DFT results

When AgCdInS3 (Cm) is calculated with an optimally tuned hybrid (PBE-based), the tuned share of exact exchange at short range is 28.0 % and the spread of the Wannier function that it's tuned on is 2.24 Å².